DFT results

When FeGa3Sc (Pm-3m) is calculated with DFT-r2SCAN, the energy above the hull (EAH) is 45 meV per atom, the energy of cohesion is 3.84 eV atom⁻¹, the Fermi-level density of states is 0.40 per eV per atom, the bare electronic specific heat coefficient γ is 4.75 mJ/(mol K²) and the density ρ is 6.61 g/cm3. We ran DFT-r2SCAN on LaPdSbH (P3m1) and found that its energy above the hull (EAH) is 0.0 meV per atom, its energy of cohesion is 4.22 eV atom⁻¹, its Fermi-level density of states is 0.21 per eV per atom, its bare electronic specific heat coefficient γ is 1.96 mJ/(mol K²), its density ρ is 7.83 g/cm3 and its formation energy with SOC is -0.992 eV atom⁻¹. We ran r2SCAN+rVV10 on BaPdSb (P63/mmc) and found that its energy above the hull (EAH) is 0.0 meV per atom, its energy of cohesion is 4.17 eV atom⁻¹, its Fermi-level density of states is 0.70 per eV per atom, its bare electronic specific heat coefficient γ is 4.92 mJ/(mol K²), its density ρ is 6.81 g/cm3 and its formation energy with SOC is -1.016 eV atom⁻¹. When Sr3Ca2Mg (Cmmm) is calculated with DFT-r2SCAN, the energy above the hull (EAH) is 60 meV per atom, the energy of cohesion is 1.86 eV atom⁻¹, the Fermi-level density of states is 1.20 per eV per atom, the bare electronic specific heat coefficient γ is 17.04 mJ/(mol K²) and the density ρ is 2.24 g/cm3.